formula; space group; system; method; remark; formation energy ΔE_f with the Fermi level at the center of the bandgap [eV]
potassium cadmium antimonide KCdSb; P4/nmm; C_Sb, growth conditions giving the lowest defect formation energy; r²SCAN+rVV10 with HSE06 band edges; -; 4.07
Y(CN2)F; P21/m; O_N, Wyckoff 2e, x = 0.56, y = 0.25, z = 0.78, equilibrated with the competing phases the compound would decompose into; r²SCAN with HSE06 band edges; -; 2.40
ZrP2O7; Pnnm; Ta_Zr, growth conditions giving the lowest defect formation energy; r²SCAN with HSE06 band edges; "further charges may be stable; The perfect crystal gains by a distortion that a defect or a carrier set off in another calculation, so it is probably unstable at 0 K, and these numbers are for the undistorted form"; -0.16
lanthanum aluminum oxide La4Al2O9; P21/c; Mg_Al, 4e site, x = 0.15, y = 0.19, z = 0.62, in the growth limit that most favours the defect; r²SCAN with HSE06 band edges; further charges may be stable; -0.01
Mg4Te3S; Pmn21; Li_Mg, Wyckoff position 4b at (0.23, 0.68, 0.0), most favourable chemical potential limit for the defect; r²SCAN+rVV10 with HSE06 band edges; further charges may be stable; 0.24
Cu2BeSnSe4; I-4; Be vacancy, in the growth that favours it most; r²SCAN with HSE06 band edges; further charges may be stable; 0.94
AgAlSeS; Cc; F on Se's site, in the growth that favours it most; r²SCAN with HSE06 band edges; -; 1.68
strontium yttrium sulfide SrY2S4; Pnma; Pm_Y, 4c site (0.07, 0.25, 0.39), most favorable growth conditions for this defect; r²SCAN with HSE06 band edges; -; 0.03
Ca4MgSi2N6; Fddd; La_Ca, 16g (0.12, 0.12, 0.47), in the defect's most favourable growth limit; r²SCAN with HSE06 band edges; further charges may be stable; -0.02
CuPt-ordered Ga2AsP; -; C_P, growth conditions giving the lowest defect formation energy; r²SCAN with HSE06 band edges; -; 1.15
Cu2AlBSe4; I-4; Si_Al, growth conditions giving the lowest defect formation energy; r²SCAN with HSE06 band edges; -; 1.51
strontium zirconium titanium oxide Sr4Zr3TiO12; P-1; F_O, Wyckoff position 2i (0.44, 0.49, 0.26), at the chemical potential limit that most favours the defect; r²SCAN with HSE06 band edges; further charges may be stable; -1.66